First-principles data

| crystal | symmetry | method | volume per atom [Å³/atom] |
|---|---|---|---|
| Li₅NBr₂ | Immm | r²SCAN | 17.2 |